Calculated properties

[r2SCAN+rVV10] AgReTe4 (P21/c): bulk elastic modulus = 79 GPa